DFT results

| compound | symmetry | theory | unit cell volume (Z = 2) [Å³] |
|---|---|---|---|
| Na₂Sc₂Bi₂O | I4/mmm, no. 139 | r2SCAN | 327.2 |
| WOI2Br2 | C2/m | r2SCAN+rVV10 | 339.5 |